DFT results

We ran PBEsol on Ni3PtCo3 [No. 176] and found that its unit cell volume (14 atoms) is 156.7 Å³.
When ZrMn2Te4 [No. 12] is calculated with r2SCAN+rVV10, the unit cell volume is 377.7 Å³, the number of atoms in the cell is 14 and the volume per atom is 26.98 Å³.
We ran PET-OMat-S (machine-learned potential) on Pd2W3V [No. 99] and found that its cell volume V is 92.25 Å³, its number of formula units Z is 1 and its volume per atom is 15.38 Å³.
When HfNa2SO6 [No. 148] is calculated with MS1, the volume of the unit cell (hexagonal axes, 30 atoms) is 300.1 Å³ and the volume per atom is 10.00 Å³.
We ran PET-MAD-S 1.6 (machine-learned potential) on In3NaSb2Te2 [No. 115] and found that its unit cell volume is 293.5 Å³ and its number of atoms in the cell is 8.
We ran r2SCAN+rVV10 on Na3B2Cl9 [No. 2] and found that its volume of the conventional unit cell (Z = 2) is 686.6 Å³.
We ran PBEsol on Sn2SiGe [No. 44] and found that its cell volume V is 442.8 Å³, its number of formula units Z is 4 and its volume per atom is 27.67 Å³.
We ran r²SCAN on In2RhLi [No. 225] and found that its unit cell volume (Z = 4) is 269.9 Å³.
When cubic antiperovskite Ca3NBi is calculated with PBEsol, the volume of the conventional unit cell (5 atoms) is 113.6 Å³.
We ran r2SCAN+rVV10 on Ni2HgTe3 [No. 164] and found that its cell volume V is 268.6 Å³, its number of formula units Z is 2 and its volume per atom is 22.38 Å³.
We ran optB86b-vdW on PrAuSb2 [P4/nmm] and found that its unit cell volume is 202.9 Å³, its number of formula units Z is 2 and its volume per atom is 25.36 Å³.
When VTaSi [No. 156] is calculated with PBEsol, the unit cell volume (Z = 1) is 46.33 Å³.
We ran HSE06 on Mg2Pd3Sn [C2/m] and found that its unit cell volume is 197.5 Å³ and its number of formula units Z is 2.
We ran r²SCAN on Cu2CaO4 [No. 141] and found that its volume of the unit cell is 365.4 Å³, its number of formula units Z is 4 and its volume per atom is 13.05 Å³.
When AgSr2O4 [No. 139] is calculated with AM05, the volume of the unit cell (Z = 2) is 204.9 Å³ and the volume per atom is 14.63 Å³.
When GaZnNiRh [No. 216] is calculated with OFR2, the volume of the conventional unit cell is 200.3 Å³, the number of atoms in the cell is 16 and the volume per atom is 12.52 Å³.
When Fe2BiBa3O9 [No. 164] is calculated with r2SCAN+U, the unit cell volume (15 atoms) is 203.1 Å³ and the volume per atom is 13.54 Å³.
We ran r²SCAN on Ta3Ca2Ba5O15 [No. 87] and found that its unit cell volume is 1501 Å³, its number of formula units Z is 4 and its volume per atom is 15.01 Å³.
When In4RuFe3Sc4 [No. 44] is calculated with PBEsol, the unit cell volume (24 atoms) is 415.1 Å³.
When GaInAg2GeO6 [No. 5] is calculated with r²SCAN, the unit cell volume is 300.1 Å³ and the number of formula units Z is 2.
When chalcopyrite SnCdP2 [No. 122] is calculated with revPBE, the volume of the conventional unit cell is 428.5 Å³ and the number of atoms in the cell is 16.
We ran PET-OMAD-S (machine-learned potential) on rock-salt SnSe and found that its unit-cell volume is 210.3 Å³, its number of formula units Z is 4 and its volume per atom is 26.28 Å³.
When cubic vacancy-ordered double perovskite Rb2TeI6 is calculated with HSE06, the volume of the unit cell is 1655 Å³, the number of formula units Z is 4 and the volume per atom is 45.98 Å³.
When La2Pd2PSbO2 [P4mm] is calculated with optPBE-vdW, the cell volume (8 atoms) is 157.0 Å³.
We ran PBEsol on Zn3SSe2 [No. 36] and found that its volume of the conventional unit cell is 510.0 Å³ and its number of atoms in the cell is 24.
We ran r²SCAN on KAcSe2O6 [No. 148] and found that its unit cell volume (hexagonal axes) is 552.0 Å³ and its number of formula units Z is 3.
When CdMgTe2 [No. 115] is calculated with LAK, the unit cell volume (4 atoms) is 144.3 Å³ and the volume per atom is 36.06 Å³.
We ran HSE06 on Ag2Ca3Ge [No. 123] and found that its unit cell volume is 151.6 Å³ and its number of atoms in the cell is 6.
When CsCl-type AlNi is calculated with PBEsol, the conventional cell volume is 23.45 Å³ and the number of formula units Z is 1.
We ran PBEsol on Pt2CoMo3 [No. 51] and found that its conventional cell volume is 169.7 Å³, its number of formula units Z is 2 and its volume per atom is 14.14 Å³.
We ran PET-MAD-S 1.6 (machine-learned potential) on TaHf3C4 [No. 221] and found that its conventional cell volume (Z = 1) is 96.59 Å³.
We ran r2SCAN+rVV10 on Cu2AgAsO4 [No. 2] and found that its cell volume (80 atoms) is 995.2 Å³.